DFT results

1. Ca2Pt3Cu in R-3m: optB86b-vdW unit cell volume (hexagonal axes, 18 atoms) 325.0 Å³
2. tetragonal Al3Ni2 in I4/mmm: PET-OMat-S (machine-learned potential) unit cell volume 127.7 Å³, number of atoms in the cell 10
3. LiCu2Cd2In3Se8 in Pmm2: r2SCAN+rVV10 volume of the conventional unit cell (16 atoms) 409.3 Å³
4. Hf2BTe in R-3m: DFT (r2SCAN) cell volume (hexagonal axes) 226.9 Å³, number of formula units Z 3